crystal & symmetry & theory & remark & result \\
\hline
AuPSe & Pca2_1 & r2SCAN+rVV10 & - & volume of the unit cell 264.8 Å³; number of atoms in the cell 12; volume per atom 22.07 Å³ \\
Rb3Mg2BrCl6 & I4/mmm & r2SCAN+rVV10 & - & volume of the unit cell (24 atoms) 655.7 Å³ \\
Ca3Lu(BO3)3 & Ama2 & DFT-r2SCAN & - & volume of the unit cell (Z = 4) 761.6 Å³ \\
Fe3CoPt2 & P2/m & DFT-PBEsol & - & volume of the unit cell 75.56 Å³; number of formula units Z 1 \\
GaInSb2 & P3m1 & DFT-PBEsol & - & volume of the unit cell 126.3 Å³; number of formula units Z 1; volume per atom 31.58 Å³ \\
B6O3N4 & Fdd2 & DFT-r2SCAN & - & volume of the unit cell (Z = 8) 1015 Å³ \\
Si2SeS3 & P-3m1 & HSE06+D3 & - & volume of the unit cell 230.1 Å³; number of formula units Z 2 \\
Ga3PAs2 & P3m1 & DFT-PBEsol & - & volume of the unit cell 130.8 Å³; number of atoms in the cell 6 \\
La4N3 & I4/mmm & DFT (LDA) & - & volume of the unit cell 278.9 Å³; number of formula units Z 2 \\
Sc6Hf(CN2)2N6 & C2/m & DFT-r2SCAN & - & volume of the unit cell 475.4 Å³; number of atoms in the cell 38; volume per atom 12.51 Å³ \\
CuAgSiSSe2 & P21 & DFT-r2SCAN & - & volume of the unit cell (Z = 2) 256.0 Å³ \\
HgCu5 & P4/mmm & DFT-r2SCAN & - & volume of the unit cell 78.26 Å³; number of formula units Z 1 \\
PbSnAs2 & R3m & PBE+D3 & - & volume of the unit cell (hexagonal axes, 12 atoms) 419.4 Å³; volume per atom 34.95 Å³ \\
NbWRu2Ni2 & Imm2 & DFT-r2SCAN & - & volume of the unit cell 164.5 Å³; number of formula units Z 2 \\
Si6Ge2CSn3 & Cm & SevenNet-0 (machine-learned potential) & doubtful: it relaxed to a cell whose proportions differ from the given one's by over 8% & volume of the unit cell (Z = 2) 528.0 Å³ \\
Au2Pb & Fd-3m & DFT-r2SCAN & - & volume of the unit cell (24 atoms) 520.3 Å³ \\
Cs2PdI4 & I4/mmm & DFT-r2SCAN & - & volume of the unit cell 728.3 Å³; number of atoms in the cell 14 \\
Sr2Mg4BiSb3 & Amm2 & DFT-PBEsol & - & volume of the unit cell 579.4 Å³; number of formula units Z 2 \\
MgHg3S4 & P-43m & DFT-HSE06 & - & volume of the unit cell 200.7 Å³; number of formula units Z 1 \\
NaTi2SbO6 & P4mm & r2SCAN+U & - & volume of the unit cell (10 atoms) 128.0 Å³ \\
CaAu2Al & P6_3/mmc & DFT-PBE & - & volume of the unit cell (8 atoms) 169.4 Å³ \\
SrBi2O4 & C2/m & r2SCAN+rVV10 & - & volume of the unit cell (28 atoms) 498.7 Å³; volume per atom 17.81 Å³ \\
LaPd5 & P6/mmm & DFT (LDA) & - & volume of the unit cell 104.9 Å³; number of atoms in the cell 6 \\
perovskite KMgF3 & Pm-3m & r2SCAN+D3(BJ)-ATM & - & volume of the unit cell (5 atoms) 62.48 Å³; volume per atom 12.50 Å³ \\